Simulation summary

Within PBEsol, BiIn₄P₃ in Amm2, #38 is found to have a cell volume V (16 atoms) of 451.3 Å³. Within PBEsol, HfNiGe2 in Pmn21 is found to have a cell volume V (Z = 2) of 125.1 Å³. In₉La₁₁Pt₄ in Cmmm, #65 was studied in r2SCAN, where its cell volume V (48 atoms) equals 1354 Å³. Within r2SCAN, B₄FeHf in Cmmm, #65 is found to have a cell volume V of 205.3 Å³ and a number of formula units Z of 4. Within MACE-MPA-0 (machine-learned potential), CaHfSi₂ in Amm2, #38 is found to have a cell volume V of 154.7 Å³, a number of formula units Z of 2 and a volume per atom of 19.34 Å³. Within PBEsol, Hg4SnSe5 in I4/mmm is found to have a cell volume V of 469.2 Å³ and a number of formula units Z of 2. Within HSE06, Mg3NiPd2 in P4/mmm is found to have a cell volume V of 90.86 Å³ and a number of formula units Z of 1. Within PBEsol0, Ge₆SSe₆Sn in R3m, #160 is found to have a cell volume V (hexagonal axes, Z = 3) of 949.0 Å³. Within vdW-DF-cx, NbO₆Pb₂Zr in I4mm, #107 is found to have a cell volume V (Z = 2) of 276.8 Å³ and a volume per atom of 13.84 Å³. ordered Ga₀.₂₅Al₀.₇₅N in Pm, #6 was studied in PET-OMAD-S (machine-learned potential), where its cell volume V (8 atoms) equals 85.59 Å³. CrCu₃Se₄ in P-43m, #215 was studied in r2SCAN, where its cell volume V equals 175.2 Å³ and its number of atoms in the cell equals 8. Within HSE12s, Au₂Ga₂Zn in P-3m1, #164 is found to have a cell volume V of 89.88 Å³ and a number of formula units Z of 1.